First-principles data

We ran r²SCAN on CsCl-type LaMg and found that its volume of the conventional unit cell (Z = 1) is 62.71 Å³. We ran r²SCAN on ErPt2Au in P4/mmm and found that its volume of the unit cell (Z = 1) is 69.72 Å³. We ran HSE on BiInSeS2 in P21/m and found that its cell volume is 270.5 Å³ and its number of formula units Z is 2. When rutile TiO2 in P42/mnm is calculated with GGA-PBEsol, the volume of the unit cell is 62.44 Å³ and the number of atoms in the cell is 6. We ran r²SCAN on Cu₆Li₂Te₈TiZr in #216 and found that its volume of the conventional unit cell is 1848 Å³ and its number of atoms in the cell is 72. When InAl₄Sb₅ (indium aluminum antimonide) in #44 is calculated with r²SCAN, the cell volume (20 atoms) is 610.0 Å³ and the volume per atom is 30.50 Å³. We ran GGA-PBEsol on trirutile zinc tantalate and found that its unit cell volume (18 atoms) is 205.7 Å³. When In₂MgS₃Se in #1 is calculated with GGA-PBEsol, the unit cell volume (Z = 1) is 179.0 Å³.